| compound | symmetry | system | theory | impurity solution enthalpy [eV] | enthalpy of solution of the dopant at saturation [eV] | ΔV per solute atom [Å^3] | vacancy–solute binding energy Eb [eV] |
|---|---|---|---|---|---|---|---|
| SrNb15C8 | Cm | dilute Sr solute | r²SCAN | 4.59 | 4.59 | 8.8 | 1.15 |